Computed values

## RhAuIn4 [P4/mmm]
r²SCAN-L results
unit cell volume (6 atoms): 136.8 Å³

## InSb [I-4m2]
PET-OMat-S (machine-learned potential) results
remark: doubtful
unit cell volume: 146.0 Å³
number of atoms in the cell: 4

## MgZn4Se5 [I-4]
MACE-MPA-0 (machine-learned potential) results
unit cell volume: 487.9 Å³
number of formula units Z: 2

## RbK2Nb3O9 [P3m1]
DFT (PBEsol) results
unit cell volume: 195.2 Å³
number of atoms in the cell: 15

## TiTa2 [I4/mmm]
CHGNet 0.3.0 (machine-learned potential) results
unit cell volume (Z = 2): 107.2 Å³

## Zn2TeSe [P4mm]
r²SCAN+rVV10+SOC results
unit cell volume: 99.28 Å³
number of formula units Z: 1

## Ba2AgSi3 [Fddd]
PET-OMat-S+D3(BJ) (machine-learned potential) results
unit cell volume (Z = 16): 2489 Å³

## Mn2InB2 [Cmmm]
DFT (PBE) results
unit cell volume (Z = 2): 106.2 Å³

## cubic SrSnO3 [Pm-3m]
DFT (PBE) results
unit cell volume: 69.26 Å³
number of atoms in the cell: 5
volume per atom: 13.85 Å³

## Ru3Ni3Ge2Si2 [Cm]
PET-OMat-S (machine-learned potential) results
unit cell volume (Z = 2): 281.3 Å³

## LaMnPS [P4/nmm]
DFT (PBEsol) results
unit cell volume: 143.5 Å³
number of atoms in the cell: 8

## BaPbRu2O6 [Imm2]
MACE-MPA-0 (machine-learned potential) results
unit cell volume (20 atoms): 263.0 Å³

## Ba2RhIr [R3m]
r²SCAN+rVV10 results
unit cell volume (hexagonal axes): 425.2 Å³
number of formula units Z: 3

## ScNbP2 [P4/mmm]
OFR2 results
unit cell volume: 67.77 Å³
number of formula units Z: 1

## CrFeCoSi [F-43m]
r2SCAN meta-GGA results
unit cell volume: 172.6 Å³
number of formula units Z: 4

## TaMnCoGa [F-43m]
r2SCAN meta-GGA results
unit cell volume (16 atoms): 204.8 Å³

## RbOsF6 [R-3m]
r2SCAN meta-GGA results
unit cell volume (hexagonal axes, 24 atoms): 395.0 Å³

## Zn3Al5Re4O11N5 [R3m]
r2SCAN meta-GGA results
unit cell volume (hexagonal axes): 852.6 Å³
number of atoms in the cell: 84

## K4PuO4 [P-1]
r²SCAN+rVV10 results
unit cell volume (Z = 1): 220.9 Å³

## B2NP [Cm]
DFT (PBE) results
unit cell volume (Z = 8): 289.4 Å³

## half-Heusler LaPtBi
MACE-MPA-0+D3(BJ) (machine-learned potential) results
unit cell volume (12 atoms): 323.0 Å³

## CaIrMnSi2 [I-4m2]
DFT (PBEsol) results
unit cell volume: 160.7 Å³
number of atoms in the cell: 10

## MnCr2Se2S2 [F-43m]
r2SCAN meta-GGA results
unit cell volume (56 atoms): 1118 Å³

## TiMoS2Se2 [P3m1]
PBE+D3(BJ) results
unit cell volume (Z = 1): 113.7 Å³

## CuGeAsS [Pca2_1]
r2SCAN meta-GGA results
unit cell volume (Z = 4): 321.1 Å³

## NaGdZn6V16O48 [P1]
r²SCANh results
unit cell volume: 887.0 Å³
number of formula units Z: 1

## smithsonite (ZnCO3) [R-3c]
RPBE+U results
unit cell volume (hexagonal axes): 290.4 Å³
number of formula units Z: 6

## In3Ga2AlSb6 [P3m1]
PET-OMat-S (machine-learned potential) results
unit cell volume: 399.8 Å³
number of formula units Z: 1

## Ti3O [P6_222]
r2SCAN meta-GGA results
unit cell volume (12 atoms): 163.2 Å³
volume per atom: 13.60 Å³

## Cd3Se2Te [Imm2]
r2SCAN meta-GGA results
unit cell volume: 370.3 Å³
number of formula units Z: 2
volume per atom: 30.86 Å³

## Mg2YTaO6 [R3]
HSE06 hybrid DFT results
unit cell volume (hexagonal axes, Z = 3): 347.7 Å³

## Pb3ZnS3Te [R3m]
BLYP results
remark: doubtful: it relaxed to a cell whose proportions differ from the given one's by over 8%
unit cell volume (hexagonal axes, Z = 3): 820.5 Å³